According to r²SCAN+rVV10, YbH$_{6}$P$_{3}$O$_{6}$ (C2/m, #12) has a magnetic moment per atom of 0.1 Bohr magnetons per atom.
According to rSCAN, Ni$_{2}$CoSi$_{2}$ (I4/mmm, #139) has a magnetic moment per atom of 0.4 Bohr magnetons per atom.